Sc₂Al (P6₃/mmc) was studied in r2SCAN meta-GGA, where its hyperbolic bandwidth equals 0.00 eV and its ⟨ε2^inter⟩ (800–2500 nm) equals 28.

ZnGa₄Al₄ (I4/mmm) was studied in r2SCAN meta-GGA, where its hyperbolic bandwidth equals 0.00 eV and its ⟨ε2^inter⟩ (800–2500 nm) equals 79.

Within r2SCAN+rVV10, La6BiP2Te3 (C2/m) is found to have a hyperbolic bandwidth of 0.00 eV and a ⟨ε2^inter⟩ (800–2500 nm) of 11.

Hf (R-3m) was studied in r2SCAN meta-GGA, where its hyperbolic bandwidth equals 0.00 eV and its ⟨ε2^inter⟩ (800–2500 nm) equals 35.

NiRhO₄ (P2/m) was studied in r2SCAN+U, where its hyperbolic bandwidth equals 0.00 eV and its ⟨ε2^inter⟩ (800–2500 nm) equals 20.

Within r2SCAN meta-GGA, Sc₂AuZn (P4/mmm) is found to have a hyperbolic bandwidth of 0.00 eV and a ⟨ε2^inter⟩ (800–2500 nm) of 34.

Within r2SCAN meta-GGA, Sr₆PdAu₅ (Cmmm) is found to have a hyperbolic bandwidth of 0.00 eV and a ⟨ε2^inter⟩ (800–2500 nm) of 4.4.

CaPd2AsP (I4/mmm) was studied in r2SCAN meta-GGA, where its hyperbolic bandwidth equals 0.00 eV and its ⟨ε2^inter⟩ (800–2500 nm) equals 39.

Within r2SCAN meta-GGA, CaMgAu₂Ga (I-4m2) is found to have a hyperbolic bandwidth of 0.00 eV and a ⟨ε2^inter⟩ (800–2500 nm) of 38.

Hf2ZrZn6 (P6/mmm) was studied in r2SCAN meta-GGA, where its hyperbolic bandwidth equals 0.00 eV and its ⟨ε2^inter⟩ (800–2500 nm) equals 19.

Sc₃Ir₂Ag (P4/mmm) was studied in r2SCAN meta-GGA, where its hyperbolic bandwidth equals 0.00 eV and its ⟨ε2^inter⟩ (800–2500 nm) equals 41.

Cu₁₅AuAl₄ (P4/mmm) was studied in r2SCAN meta-GGA, where its hyperbolic bandwidth equals 0.00 eV and its ⟨ε2^inter⟩ (800–2500 nm) equals 21.

Within r2SCAN meta-GGA, MnNiCu₂ (I-4m2) is found to have a hyperbolic bandwidth of 0.00 eV and a ⟨ε2^inter⟩ (800–2500 nm) of 16.

Y₅Sc₃Se₈ (R-3m) was studied in r2SCAN meta-GGA, where its hyperbolic bandwidth equals 0.00 eV and its ⟨ε2^inter⟩ (800–2500 nm) equals 3.9.

Within r2SCAN meta-GGA, Y₄Ru₂Rh (R-3m) is found to have a hyperbolic bandwidth of 0.00 eV and a ⟨ε2^inter⟩ (800–2500 nm) of 42.

Within r2SCAN meta-GGA, Nb₃B₃C (Cmcm) is found to have a hyperbolic bandwidth of 0.00 eV and a ⟨ε2^inter⟩ (800–2500 nm) of 40.

TaNi₅Cu₂ (I4/mmm) was studied in r2SCAN meta-GGA, where its hyperbolic bandwidth equals 0.00 eV and its ⟨ε2^inter⟩ (800–2500 nm) equals 50.

Pt₆CuSb (P4/mmm) was studied in r2SCAN meta-GGA, where its hyperbolic bandwidth equals 0.00 eV and its ⟨ε2^inter⟩ (800–2500 nm) equals 46.

Ni₂SbSe₃ (R-3m) was studied in r2SCAN+rVV10, where its hyperbolic bandwidth equals 0.00 eV and its ⟨ε2^inter⟩ (800–2500 nm) equals 42.

Within r2SCAN meta-GGA, ordered Sr₀.₅Ca₀.₅Si₂ (P-3m1) is found to have a hyperbolic bandwidth of 0.00 eV and a ⟨ε2^inter⟩ (800–2500 nm) of 4.1.

Ca₂RhIrN₂ (Pmmm) was studied in r2SCAN meta-GGA, where its hyperbolic bandwidth equals 0.21 eV and its ⟨ε2^inter⟩ (800–2500 nm) equals 18.

TiTa₃Mo₂ (P4/mmm) was studied in r2SCAN meta-GGA, where its hyperbolic bandwidth equals 0.00 eV and its ⟨ε2^inter⟩ (800–2500 nm) equals 46.

Within r2SCAN meta-GGA, GdZnGa (P6₃/mmc) is found to have a hyperbolic bandwidth of 0.00 eV and a ⟨ε2^inter⟩ (800–2500 nm) of 26.

Ni₆InSb (Pmm2) was studied in r2SCAN meta-GGA, where its hyperbolic bandwidth equals 0.00 eV and its ⟨ε2^inter⟩ (800–2500 nm) equals 40.

Within r2SCAN meta-GGA, Zr₂AuGa (P4/mmm) is found to have a hyperbolic bandwidth of 0.00 eV and a ⟨ε2^inter⟩ (800–2500 nm) of 34.

Pd₂Ag (I4/mmm) was studied in r2SCAN meta-GGA, where its hyperbolic bandwidth equals 0.00 eV and its ⟨ε2^inter⟩ (800–2500 nm) equals 37.

Within r2SCAN meta-GGA, ordered Sr₀.₈Ca₀.₂Mg (P4/mmm) is found to have a hyperbolic bandwidth of 0.00 eV and a ⟨ε2^inter⟩ (800–2500 nm) of 15.

Within r2SCAN meta-GGA, La₂Ag₃InGa₄ (P-4m2) is found to have a hyperbolic bandwidth of 0.00 eV and a ⟨ε2^inter⟩ (800–2500 nm) of 29.

MgIn2Sn (P4/mmm) was studied in r2SCAN meta-GGA, where its hyperbolic bandwidth equals 0.00 eV and its ⟨ε2^inter⟩ (800–2500 nm) equals 63.

Within r2SCAN+rVV10, CaBi₄ (C2/c) is found to have a hyperbolic bandwidth of 0.00 eV and a ⟨ε2^inter⟩ (800–2500 nm) of 46.

Mg₂Ag₅ (C2/c) was studied in r2SCAN meta-GGA, where its hyperbolic bandwidth equals 0.00 eV and its ⟨ε2^inter⟩ (800–2500 nm) equals 39.

Within r2SCAN meta-GGA, La₂PdAu₃ (Pmm2) is found to have a hyperbolic bandwidth of 0.00 eV and a ⟨ε2^inter⟩ (800–2500 nm) of 27.